DFT results

orthorhombic perovskite NaZnF3 by DFT-r2SCAN -> conventional cell volume (Z = 4) 230.8 Å³
Y2Bi12RuO21(TeO3) (R3) by DFT-r2SCAN -> conventional cell volume (hexagonal axes) 2036 Å³, number of formula units Z 3
Bi2InN3 (Immm) by PET-OMAD-S (machine-learned potential) -> conventional cell volume 181.8 Å³, number of atoms in the cell 12, volume per atom 15.15 Å³
Sc2InAl3N6 (P31m) by DFT-PBEsol -> conventional cell volume 149.9 Å³, number of formula units Z 1